DFT results

With PBEsol, we obtain for the point defect Bi_Po in FrLiZnPo2 (space group I-4m2, no. 119) (1 in 10) a ΔE_sub of 1.5 eV. With vdW-DF2, we obtain for the point defect Cr_W in WMo2VTe8 (space group P-6m2, no. 187) (1 in 4) (remark: doubtful: it includes the strain energy of another functional's geometry) a ΔE_sub of -0.3 eV. Calculations on the point defect Ni_Si (next to 6 Hf and 2 Si) in hafnium disilicide (space group C2/c, no. 15) (1 in 20) with r2SCAN yield a ΔE_sub of -0.2 eV. With AM05, we obtain for the point defect Au_Pd (site 3 of 4) in CaMg2Pd9 (space group P4/mmm, no. 123) (1 in 18) (remark: doubtful: it includes the strain energy of another functional's geometry) a ΔE_sub of -0.2 eV. Calculations on the point defect Mg_Zn (site 2 of 2) in Zn3Sn2O7 (space group Cmc2_1, no. 36) (1 in 12) with PET-MAD-S 1.6+D3(BJ) (machine-learned potential) yield a ΔE_sub of -2.8 eV. Calculations on the point defect Se_Te (site 1 of 2) in SrCa5Te6 (space group C2/m, no. 12) (1 in 18) with r2SCAN+SOC (remark: doubtful: it includes the strain energy of another functional's geometry) yield a ΔE_sub of -0.6 eV. With r2SCAN+rVV10, we obtain for W substituting for Nb in TaNbRu4Rh2 (space group P4/mmm) (1 in 4) (remark: doubtful: it includes the strain energy of another functional's geometry) a ΔE_sub of 0.6 eV. Calculations on Ta substituting for Mo in TiV2MoN4 (space group P3m1) (1 in 4) with PET-MAD-S 1.6 (machine-learned potential) yield a ΔE_sub of -1.7 eV. Calculations on the point defect Se_P (site 3 of 3) in La2Ni4GeP3 (space group Cmm2, no. 35) (1 in 9) with PBEsol yield a ΔE_sub of 0.5 eV. With PBEsol, we obtain for the point defect Co_Pd in PtPd3In4 (space group R3, no. 146) (1 in 12) a ΔE_sub of 1.8 eV. Calculations on Ir substituting for Si (site 3 of 3) in Fe11Si5 (space group Pm-3m) (1 in 10) with PBEsol yield a ΔE_sub of 2.3 eV. Calculations on Mg substituting for In in CuIn2Bi2 (space group C2/c) (1 in 12) with LDA (remark: doubtful: it includes the strain energy of another functional's geometry) yield a ΔE_sub of -0.3 eV.